V2MnAl (space group Immm, no. 71) / r2SCAN meta-GGA / Neel temperature 1270 K / mean field temperature 1840 K / Curie Weiss temperature -1770 K / magnon bandwidth 527 meV / fastest magnon speed 120 km/s / slowest magnon speed 96 km/s
K3MgNi2F9 (space group P-3m1) / r²SCAN+U / Neel temperature 60 K / mean field temperature 135 K / Curie Weiss temperature -142 K / magnon bandwidth 35 meV / fastest magnon speed 12 km/s / slowest magnon speed 3.4 km/s
potassium hexaiodotechnetate (space group P2_1/c, no. 14) / r²SCAN+rVV10 / Neel temperature 12 K / mean field temperature 22 K / Curie Weiss temperature -53 K / magnon bandwidth 6.5 meV / fastest magnon speed 5.5 km/s / slowest magnon speed 1.2 km/s
MgNiP2O7 (space group P-1, no. 2) / r²SCAN+U / Neel temperature 3.2 K / mean field temperature 12 K / Curie Weiss temperature 3.3 K / magnon bandwidth 5.2 meV / fastest magnon speed 1.1 km/s / slowest magnon speed 0.15 km/s
Li2FeIn(P2O7)2 (space group P1, no. 1) / r²SCAN+U / Neel temperature 1.9 K / mean field temperature 5.4 K / Curie Weiss temperature -5.4 K / magnon bandwidth 0.55 meV / fastest magnon speed 0.40 km/s / slowest magnon speed 0.10 km/s
CoPaO4 (space group P4/nbm) / r2SCAN meta-GGA / Neel temperature 183 K / mean field temperature 287 K / Curie Weiss temperature -334 K / magnon bandwidth 39 meV / fastest magnon speed 16 km/s / slowest magnon speed 8.8 km/s
Cu2MnO5 (space group C2/m) / r2SCAN meta-GGA / Neel temperature 158 K / mean field temperature 279 K / Curie Weiss temperature -184 K / magnon bandwidth 237 meV / fastest magnon speed 38 km/s / slowest magnon speed 14 km/s
Lu2MnO2Se2 (space group P-4m2, no. 115) / r2SCAN meta-GGA / Neel temperature 200 K / mean field temperature 531 K / Curie Weiss temperature -596 K / magnon bandwidth 56 meV / fastest magnon speed 21 km/s